Calculated properties

Compound & Space group & Theory & Result \\
\hline
LaPt$_3$In$_3$ & P6$_3$/m, hexagonal & DFT (r2SCAN) & energy above hull (E$_{hull}$) 92 meV atom⁻¹; cohesion energy 4.78 eV atom⁻¹; N(E$_F$) 0.50 per eV per atom; γ$_{bare}$ 8.19 mJ/(mol K²); ρ$_{calc}$ 10.98 g cm⁻³; ΔE$_f$ with SOC -0.728 eV atom⁻¹ \\
Mg3AgSb3 & Cm & PET-MAD, harmonic, on a structure that the potential relaxed and DFT didn't & first phononic band gap edge ratio from a machine-learned interatomic potential (upper/lower, 1 when there is no gap) 1; ZPE (MLIP) 25.2 meV atom⁻¹; vibrational contribution to the entropy at T = 298 K (ML potential) 280.7 J/(mol K) \\